Calculated properties

Task: estimate the r2SCAN+D3(BJ)-ATM result for double perovskite Ca2O6SbSc.
Answer: unit cell volume 241.5 Å³, number of formula units Z 2 and volume per atom 12.07 Å³

Task: estimate the B3LYP result for grossite (Al4CaO7).
Answer: unit cell volume 606.7 Å³, number of formula units Z 4 and volume per atom 12.64 Å³

Task: estimate the r2SCAN+rVV10 result for Ag4In3S8Tl (No. 115).
Answer: unit cell volume 390.9 Å³ and number of atoms in the cell 16

Task: estimate the PET-OMat-S (machine-learned potential) result for monoclinic Ge2In2O7.
Answer: volume of the conventional unit cell (Z = 2) 296.7 Å³ and volume per atom 13.49 Å³

Task: estimate the PBE+D3(BJ) result for VSe2 (P-3m1) (remark: not the ground state).
Answer: unit-cell volume (Z = 1) 56.41 Å³

Q: What does r2SCAN+rVV10 give for S3V2 (No. 11)?
A: The unit cell volume is 169.6 Å³ and the number of formula units Z is 2.

Q: What does DFT (r2SCAN) give for Ge2NiY6 (No. 189)?
A: The unit-cell volume (9 atoms) is 226.0 Å³.

Q: What does DFT (r2SCAN) give for AgBa3Pd8 (No. 160)?
A: The unit-cell volume (hexagonal axes, Z = 3) is 738.7 Å³.

Q: What does PET-OMAD-S (machine-learned potential) give for Cu3Au-type Cu3Pd?
A: The cell volume V (4 atoms) is 48.83 Å³.

Task: estimate the r2SCAN+rVV10 result for F8Ni2SrZn (No. 65).
Answer: volume of the conventional unit cell (Z = 2) 308.5 Å³ and volume per atom 12.85 Å³

Q: What does PBE+D3(BJ) give for Mo4SSe5Te2 (No. 6)?
A: The unit cell volume is 244.3 Å³ and the number of formula units Z is 1.

Q: What does DFT (r2SCAN) give for Cr2Cu5Ga3 (No. 11)?
A: The volume of the unit cell is 259.4 Å³, the number of atoms in the cell is 20 and the volume per atom is 12.97 Å³.

Q: What does DFT (r2SCAN) give for Ca2MoN3 (No. 2)?
A: The volume of the conventional unit cell is 180.6 Å³, the number of atoms in the cell is 12 and the volume per atom is 15.05 Å³.

Task: estimate the MACE-MPA-0 (machine-learned potential) result for CuSiSr (No. 129).
Answer: cell volume (Z = 2) 133.9 Å³

Q: What does OFR2 give for MoPd (No. 51)?
A: The unit cell volume (Z = 2) is 59.06 Å³.

Task: estimate the CHGNet 0.3.0 (machine-learned potential) result for AgRu (R-3m).
Answer: conventional cell volume (hexagonal axes, Z = 3) 96.80 Å³ and volume per atom 16.13 Å³